Simulation summary

Rb$_2$AsF$_6$Br (C2/m)
functional: r2SCAN meta-GGA
conduction-band effective mass: 0.98 m0

C$_9$H$_{14}$CuF$_3$O$_3$S (P-1)
functional: r2SCAN+rVV10
shear elastic modulus: 5.9 GPa
E: 15.5 GPa
Poisson's ratio (μ): 0.31
theoretical density: 1.85 g/cc
B: 12.8 GPa
universal anisotropic index: 1.0

Ga$_4$Zn$_7$La$_3$ (C2/m)
functional: r2SCAN meta-GGA
reflectance at 450 nm: 59 %
reflectance at 550 nm: 63 %
reflectance at 633 nm: 63 %
reflectance at 650 nm: 63 %

NpLiRb$_2$Cl$_6$ (C2/m)
functional: r2SCAN+U
Np spin moment magnitude (with SOC): 3.56 μB
spin contribution to the total magnetic moment with SOC: 3.88 μB per formula unit